DFT results

Q: What does DFT (r2SCAN) give for orthorhombic ZrNb$_{2}$Mo$_{2}$ (Cmcm)?
A: The cell volume (20 atoms) is 355.0 Å³ and the volume per atom is 17.75 Å³.

Q: What does r²SCAN+rVV10 give for rhombohedral RbKSn$_{2}$O$_{3}$ (R$\bar{3}$m)?
A: The volume of the unit cell (hexagonal axes, 21 atoms) is 457.2 Å³.

Task: estimate the DFT (r2SCAN) result for monoclinic GaGeSi$_{2}$N$_{5}$ (Cm).
Answer: unit cell volume 207.0 Å³ and number of atoms in the cell 18

Task: estimate the DFT (r2SCAN) result for tetragonal NbSiTe (P4/nmm).
Answer: volume of the unit cell 130.3 Å³ and number of formula units Z 2

Q: What does DFT (r2SCAN) give for hcp scandium (P6$_{3}$/mmc)?
A: The volume of the unit cell is 49.90 Å³ and the number of atoms in the cell is 2.

Q: What does EAM (force field) give for trigonal PtNi$_{2}$Cu$_{2}$Al$_{5}$ (P3m1)?
A: The volume of the conventional unit cell is 152.6 Å³ and the number of atoms in the cell is 10.

Q: What does r²SCAN+U give for Cu2TaNb3O11 (C2/c)?
A: The volume of the conventional unit cell (Z = 4) is 837.8 Å³ and the volume per atom is 12.32 Å³.

Q: What does SevenNet-0+D3(BJ) (machine-learned potential) give for BaBeSnO4 (Cm)?
A: The cell volume V is 226.3 Å³, the number of atoms in the cell is 14 and the volume per atom is 16.16 Å³.

Q: What does MS2 give for GeTiO3 (Amm2)?
A: The volume of the conventional unit cell is 120.2 Å³, the number of atoms in the cell is 10 and the volume per atom is 12.02 Å³.

Q: What does DFT-PBE give for B20 PtAl?
A: The unit cell volume (8 atoms) is 118.7 Å³ and the volume per atom is 14.83 Å³.

Task: estimate the MACE-MPA-0 (machine-learned potential) result for tetragonal Cd$_{5}$OTe$_{4}$ (I$\bar{4}$m2).
Answer: unit-cell volume 626.0 Å³ and number of atoms in the cell 20

Q: What does DFT (r2SCAN) give for orthorhombic zinc germanium nitride (Pmc2$_{1}$)?
A: The unit cell volume is 90.56 Å³ and the number of formula units Z is 2.

Q: What does rMS-RPBEl give for hexagonal TaWIr$_{6}$ (P$\bar{6}$m2)?
A: The volume of the unit cell (8 atoms) is 115.6 Å³ and the volume per atom is 14.45 Å³.

Task: estimate the r²SCAN+rVV10 result for rhombohedral FrPaCl$_{6}$ (R$\bar{3}$m).
Answer: volume of the conventional unit cell (hexagonal axes, Z = 3) 836.6 Å³

Q: What does DFT-PBE give for orthorhombic Pb$_{2}$ScTaS$_{6}$ (Pmna)?
A: The unit cell volume (20 atoms) is 463.7 Å³ and the volume per atom is 23.19 Å³.

Task: estimate the DFT (r2SCAN) result for trigonal Ru$_{2}$AlSi$_{2}$ (P$\bar{3}$m1).
Answer: cell volume 71.45 Å³ and number of formula units Z 1

Task: estimate the PBE+D3(BJ) result for orthorhombic SbB$_{5}$N$_{6}$ (Amm2).
Answer: unit cell volume (Z = 2) 251.7 Å³

Q: What does DFT (r2SCAN) give for LaBeO(BO3) (P21/c)?
A: The cell volume V is 350.0 Å³, the number of atoms in the cell is 28 and the volume per atom is 12.50 Å³.

Q: What does DFT (r2SCAN) give for cubic ZrRh$_{3}$B (Pm$\bar{3}$m)?
A: The unit cell volume (Z = 1) is 69.50 Å³.

Q: What does DFT (r2SCAN) give for rhombohedral Cs$_{2}$Si(OH)$_{6}$ (R$\bar{3}$)?
A: The unit-cell volume (hexagonal axes) is 564.3 Å³, the number of formula units Z is 3 and the volume per atom is 12.54 Å³.

Q: What does DFT (LDA) give for Ga2SeS (P-6m2)?
A: The volume of the conventional unit cell is 178.0 Å³ and the number of atoms in the cell is 8.

Task: estimate the DFT-PBEsol result for trigonal CsSbP$_{2}$O$_{8}$ (P$\bar{3}$).
Answer: unit-cell volume (12 atoms) 187.8 Å³ and volume per atom 15.65 Å³

Task: estimate the DFT (r2SCAN) result for CrCo2Ir (Cmcm).
Answer: unit cell volume (16 atoms) 194.4 Å³

Task: estimate the r²SCAN+rVV10 result for tetragonal TiV$_{5}$Cr$_{2}$ (I4/mmm) (remark: doubtful: a missing or small moment may come from starting with too little spin, or none).
Answer: volume of the conventional unit cell (Z = 2) 207.8 Å³

Q: What does SevenNet-l3i5+D3(BJ) (machine-learned potential) give for rhombohedral scandium(III) oxide (R3m)?
A: The cell volume V (hexagonal axes, 15 atoms) is 184.3 Å³.

Task: estimate the DFT-PBEsol result for tetragonal Au$_{4}$Ag$_{4}$Ge (I4/mmm).
Answer: cell volume (18 atoms) 303.8 Å³

Task: estimate the MACE-MPA-0 (machine-learned potential) result for rhombohedral Mg$_{2}$AlTaO$_{6}$ (R3).
Answer: unit cell volume (hexagonal axes) 311.9 Å³ and number of formula units Z 3

Q: What does r²SCAN+D3(BJ)+SOC give for triclinic HgGaF$_{4}$ (P$\bar{1}$)?
A: The unit cell volume (Z = 2) is 169.2 Å³.

Task: estimate the DFT (r2SCAN) result for tetragonal BaCuIn$_{2}$Ge (I4mm).
Answer: unit cell volume 243.8 Å³, number of atoms in the cell 10 and volume per atom 24.38 Å³

Q: What does PBE+U give for triclinic Li$_{3}$TiFe$_{4}$O$_{8}$ (P$\bar{1}$)?
A: The unit cell volume (16 atoms) is 155.2 Å³.

Q: What does DFT-PBEsol give for MgLaZnIn2 (I-4m2)?
A: The volume of the conventional unit cell (Z = 2) is 240.0 Å³ and the volume per atom is 24.00 Å³.

Q: What does DFT-PBE give for orthorhombic Nd$_{2}$CdCo$_{4}$Ge$_{4}$ (Cmcm)?
A: The volume of the conventional unit cell is 772.2 Å³, the number of atoms in the cell is 44 and the volume per atom is 17.55 Å³.